Computed values

## Ag4 Te4 Ti1 in I-42m, biaxially strained by -1.5% in the (110) plane
PBEsol results
volume: 27.6 Å³ per atom

## La6 Mg23 Sb1 in Fm-3m, Sb 3d core level, reference: antimony, in space group 166
r²SCAN results
binding energy from the Fermi level: 527.08 eV
binding energy shift: -1.12 eV
initial state part of the shift: -1.29 eV
screening part of the shift: 0.17 eV

## Ga2SiTe in I-42d
an optimally tuned hybrid (PBE-based) results
tuned share of exact exchange at short range: 23.1 %
spread of the Wannier function that it's tuned on: 2.73 Å²

## C19H13BrO3S in P-1, point defect N_O, Wyckoff 2i, at 0.28 0.72 0.01 in direct coordinates
DD-RSH-CAM results
remark: further charges may be stable
transition level above valence band (0/-1): 2.17 eV
transition level below conduction band (0/-1): 2.62 eV

## Ga2 Mg1 Sr1 Zn1(100) in I-4m2, slab thickness = 4.4 Å
optB88-vdW results
work function: 2.55 eV

## Ga1 O12 Ru2 Sr6 in C2/m
r²SCAN results
rms displacement at 298 K (Ru, a): 0.051 Å
rms displacement at 298 K (Ru, b): 0.052 Å
rms displacement at 298 K (Ru, c): 0.058 Å
rms displacement at 298 K (O, a): 0.095 Å
rms displacement at 298 K (O, b): 0.095 Å
rms displacement at 298 K (O, c): 0.092 Å

## In1 Pd1 Te4 in C2/m
r²SCAN+rVV10 results
width of hyperbolic range: 0.00 eV
mean interband ε2 from 800 to 2500 nm: 47

## Cl3 O6 Pr3 W1 in P63/m, T = 300 K
r²SCAN results
cubic forces at classical thermal displacements percent of harmonic: 14
four phonon percent of heat carrying phonons scattering: 5
tunnelling percent of conductivity: 9

## Cd3 Hg2 O6 Zn1 in Cm
PBEsol results
density: 8.790 g/cm³
mean distance to the nearest neighbour: 2.099 Å
lattice constant a: 17.71 Å
lattice constant b: 3.339 Å
lattice constant c: 5.792 Å
β of the conventional cell: 96.94 °

## stannite-type Cu2MgSnSe4, electrons
r²SCAN + SOC results
remark: The undoped crystal's own electrons and holes change the coefficient by 10 μV/K or more up to 10¹⁸ per cm³ at 600 K and up to 10¹⁹ at 900 K, and the second set's often at heavier doping and lower temperature too. Those values hang on the gap, and on giving electrons and holes the same relaxation time. r2SCAN usually makes a gap too narrow. HSE06 gives these bands a gap of 0.91 eV
Seebeck coefficient at 900 K (doping 1e+18 per cm³): -89 μV/K
Seebeck coefficient at 900 K (doping 1e+19 per cm³): -125 μV/K
Seebeck coefficient at 900 K (doping 1e+20 per cm³): -121 μV/K

## amorphous SiYON (22.7 at.% Si, 14.5 at.% Y, 54 at.% O and 8.8 at.% N)
r²SCAN+rVV10 results
remark: a learned potential made the glass
density: 3.72 g/cm³

## Cr3 Ga2 Mn2 in R-3m
r²SCAN results
mean Bader charge (Cr): 0.22 e
mean Bader charge (Mn): 0.16 e
mean Bader charge (Ga): -0.49 e

## švenekite (CaH4As2O8)
r²SCAN results
electron density of states mass: 0.51 m_e
effective density of conduction states at 300 K: 9.1e+18 per cm³
distance to the next conduction band: 1.64 eV
hole mass: 12 m_e
hole density of states mass: 13 m_e
effective density of valence states at 300 K: 1.2e+21 per cm³

## Cr1 Ni2 in P63/mmc, at the lattice parameters of CrRh2
r²SCAN results
density of states within about 0.2 eV of the Fermi level: 1.185 states/eV per atom
spin polarisation near the Fermi level: 22.43 %
largest spin moment on one atom: 2.889 μB

## Li1 O12 P4 Sb1 in C2/c
r²SCAN results
quadrupole coupling size (Sb): 103 MHz
highest NQR line (Sb): 28.4 MHz

## Ag2 Bi1 Ga1 in R-3m
r²SCAN results
electrons per atom (filled shells, Bi 6s): 1.9
band centre from the Fermi level (filled shells, Bi 6s): -10.81 eV
electrons per atom (filled shells, Bi 6p): 3.3
band centre from the Fermi level (filled shells, Bi 6p): -2.83 eV